Simulation summary

LDA run on monoclinic zirconia finished: unit cell volume (12 atoms) = 136.4 Å³
r2SCAN run on CsCoFeO4 (I-4) finished: unit cell volume = 275.9 Å³, number of atoms in the cell = 14
PBEsol run on MoTiC2 (P3m1) finished: unit cell volume (Z = 2) = 92.25 Å³, volume per atom = 11.53 Å³
SevenNet-0 (machine-learned potential) run on Al4TiO8 (C2/m) finished: unit cell volume = 272.7 Å³, number of atoms in the cell = 26
HSE06+D3 run on C10H4N2S2 (P-1) finished: unit cell volume (Z = 1) = 232.8 Å³, volume per atom = 12.93 Å³
PET-OMAD-S (machine-learned potential) run on Cs2CuAlCl6 (Fm-3m) finished: unit cell volume (Z = 4) = 947.1 Å³
PBEsol run on PbSnTi2O6 (P4/mmm) finished: unit cell volume (10 atoms) = 119.5 Å³
r2SCAN run on In4N3Sb (R3m) finished: unit cell volume (hexagonal axes, 24 atoms) = 478.0 Å³, volume per atom = 19.92 Å³
HSE06 run on HgHfF6 (P42/m) finished: unit cell volume (16 atoms) = 210.1 Å³
EAM (force field) run on TaW7 (P2/m) finished: unit cell volume (Z = 1) = 128.5 Å³
r2SCAN run on RuGe (Pm-3m) finished: unit cell volume = 27.28 Å³, number of atoms in the cell = 2
r2SCAN run on SrAu3Sn3 (Pmmn) finished: unit cell volume = 338.0 Å³, number of formula units Z = 2
r2SCAN run on Zr2NiAs (P21/m) finished: unit cell volume (Z = 2) = 141.1 Å³
PBE run on cobalt aluminide (CoAl) (R-3m) finished: unit cell volume (hexagonal axes) = 74.17 Å³, number of atoms in the cell = 6, volume per atom = 12.36 Å³
r2SCAN run on calcium titanate-type magnesium aluminate finished: unit cell volume (28 atoms) = 238.6 Å³
r2SCAN run on In2CN (R-3m) finished: unit cell volume (hexagonal axes) = 158.5 Å³, number of atoms in the cell = 12
optB88-vdW run on HfZrRuCo (F-43m) finished: unit cell volume (16 atoms) = 265.9 Å³, volume per atom = 16.62 Å³
r2SCAN+U run on CoRh3O6 (R3m) finished: unit cell volume (hexagonal axes) = 1319 Å³, number of formula units Z = 12, volume per atom = 10.99 Å³
vdW-DF run on LiZrNiIn (P4/nmm) finished: unit cell volume = 145.3 Å³, number of formula units Z = 2
r2SCAN run on K2TlAgF6 (R3) finished: unit cell volume (hexagonal axes) = 548.4 Å³, number of atoms in the cell = 30, volume per atom = 18.28 Å³
PBEsol run on B2 PdAl (Pm-3m) finished: unit cell volume (Z = 1) = 28.21 Å³, volume per atom = 14.10 Å³
SevenNet-0 (machine-learned potential) run on Zn3P2 (Pn-3m) finished: unit cell volume (10 atoms) = 186.6 Å³
HSEsol run on InGaNAs (Pmn21) finished: unit cell volume = 145.7 Å³, number of formula units Z = 2
r2SCAN run on YTaGe (P4/nmm) finished: unit cell volume = 126.6 Å³, number of atoms in the cell = 6, volume per atom = 21.10 Å³
r2SCAN run on Pm5Si3 (I4/mcm) finished: unit cell volume (32 atoms) = 833.0 Å³
r2SCAN+rVV10 run on Sr2Cr3As2O2 (I4/mmm) finished: unit cell volume = 300.8 Å³, number of atoms in the cell = 18
SevenNet-0 (machine-learned potential) run on MgScYO4 (Aem2) finished: unit cell volume (Z = 4) = 345.9 Å³
SevenNet-l3i5+D3(BJ) (machine-learned potential) run on CsHgSb (P63/mmc) finished: unit cell volume (6 atoms) = 231.1 Å³
LDA run on ordered Mg0.2Cd0.4Hg0.4Se (I-4m2) finished: unit cell volume (20 atoms) = 545.4 Å³
r2SCAN+rVV10 run on Ag2Cd3 (P-3m1) finished: unit cell volume (5 atoms) = 95.90 Å³, volume per atom = 19.18 Å³
rVV10 run on Pt3SO5 (R3) finished: unit cell volume (hexagonal axes, 27 atoms) = 359.3 Å³, volume per atom = 13.31 Å³
r2SCAN run on Mg3SbN (Pm-3m) finished: unit cell volume = 81.65 Å³, number of formula units Z = 1